DFT results

Compound	Space group	Theory	Result
C22H36N2O8S2	P-1	r2SCAN+rVV10	N 2p PDOS per atom integrated over occupied states 3.9; N 2p-band center vs. VBM (occupied states) -7.28 eV; S 3p PDOS per atom integrated over occupied states 1.5; S 3p-band center vs. VBM (occupied states) -6.74 eV
La2Ni4SnP3	P-4m2	r2SCAN meta-GGA	Sn 5s PDOS per atom integrated over occupied states 1.4; Sn 5s-band center vs. EF (occupied states) -7.84 eV; Sn 5p PDOS per atom integrated over occupied states 2.7; P 3p PDOS per atom integrated over occupied states 3.8; P 3p-band center vs. EF (occupied states) -4.19 eV
Ca2TiNi3As4	P-4m2	r2SCAN meta-GGA	As 4p PDOS per atom integrated over occupied states 4.0; As 4p-band center vs. EF (occupied states) -4.07 eV
HfZn2Ga2	Cmcm	r2SCAN meta-GGA	Ga 4p PDOS per atom integrated over occupied states 2.3; Ga 4p-band center vs. EF (occupied states) -3.44 eV
KNpF6	P-31c	r2SCAN+U	F 2p PDOS per atom integrated over occupied states 5.4; F 2p-band center vs. VBM (occupied states) -3.22 eV
ZrTaIr2	Amm2	r2SCAN meta-GGA	Zr 4d PDOS per atom integrated over occupied states 3.0; Zr 4d-band center vs. EF (occupied states) -3.01 eV; Ta 5d PDOS per atom integrated over occupied states 3.8; Ta 5d-band center vs. EF (occupied states) -2.96 eV; Ir 5d PDOS per atom integrated over occupied states 7.9; Ir 5d-band center vs. EF (occupied states) -3.35 eV
BaMg2Bi2	P-3m1	r2SCAN+rVV10	Ba 5p PDOS per atom integrated over occupied states 6.0; Ba 5p-band center vs. VBM (occupied states) -13.69 eV; Bi 6s PDOS per atom integrated over occupied states 1.8; Bi 6s-band center vs. VBM (occupied states) -10.29 eV; Bi 6p PDOS per atom integrated over occupied states 4.9; Bi 6p-band center vs. VBM (occupied states) -1.76 eV
Co2(PO4)Cl	C2/c	r2SCAN+U	Co 3d PDOS per atom integrated over occupied states 7.2; Co 3d-band center vs. VBM (occupied states) -2.56 eV; P 3p PDOS per atom integrated over occupied states 1.0; P 3p-band center vs. VBM (occupied states) -5.65 eV; O 2p PDOS per atom integrated over occupied states 5.1; O 2p-band center vs. VBM (occupied states) -3.49 eV
YSc2As3	Immm	r2SCAN meta-GGA	Y 4d PDOS per atom integrated over occupied states 2.0; Sc 3d PDOS per atom integrated over occupied states 1.7; As 4s PDOS per atom integrated over occupied states 1.6; As 4s-band center vs. EF (occupied states) -10.56 eV; As 4p PDOS per atom integrated over occupied states 4.0; As 4p-band center vs. EF (occupied states) -2.49 eV
AgAu5Zn4	P4/mmm	r2SCAN meta-GGA	Ag 4d PDOS per atom integrated over occupied states 9.9; Ag 4d-band center vs. EF (occupied states) -4.60 eV; Au 5d PDOS per atom integrated over occupied states 9.8; Au 5d-band center vs. EF (occupied states) -5.01 eV; Zn 3d PDOS per atom integrated over occupied states 10; Zn 3d-band center vs. EF (occupied states) -7.92 eV
Cs2MnSnBr6	Fm-3m	r2SCAN+U+rVV10	Sn 5p PDOS per atom integrated over occupied states 1.5; Br 4p PDOS per atom integrated over occupied states 5.6; Br 4p-band center vs. VBM (occupied states) -2.48 eV
YScRuIr	F-43m	r2SCAN meta-GGA	Y 4d PDOS per atom integrated over occupied states 2.2; Y 4d-band center vs. EF (occupied states) -2.43 eV; Sc 3d PDOS per atom integrated over occupied states 1.7; Sc 3d-band center vs. EF (occupied states) -2.03 eV; Ru 4d PDOS per atom integrated over occupied states 7.5; Ru 4d-band center vs. EF (occupied states) -1.63 eV
Cs2SnAs2Te6	P-3	r2SCAN+rVV10	As 4s PDOS per atom integrated over occupied states 1.8; As 4s-band center vs. VBM (occupied states) -10.86 eV; As 4p PDOS per atom integrated over occupied states 3.2; As 4p-band center vs. VBM (occupied states) -3.42 eV; Te 5s PDOS per atom integrated over occupied states 1.8; Te 5s-band center vs. VBM (occupied states) -10.46 eV
Tl2Ti(IO3)6	R-3	r2SCAN meta-GGA	I 5p PDOS per atom integrated over occupied states 2.2; I 5p-band center vs. VBM (occupied states) -5.16 eV; O 2p PDOS per atom integrated over occupied states 4.9; O 2p-band center vs. VBM (occupied states) -2.45 eV
CaLaIrPd	F-43m	r2SCAN meta-GGA	La 5d PDOS per atom integrated over occupied states 2.3; La 5d-band center vs. EF (occupied states) -2.39 eV; La 4f PDOS per atom integrated over occupied states 0.2; La 4f-band center vs. EF (occupied states) -1.76 eV; Ir 5d PDOS per atom integrated over occupied states 8.3; Ir 5d-band center vs. EF (occupied states) -1.71 eV
Pd6Ag5Sb	Immm	r2SCAN meta-GGA	Sb 5p PDOS per atom integrated over occupied states 3.2; Sb 5p-band center vs. EF (occupied states) -4.78 eV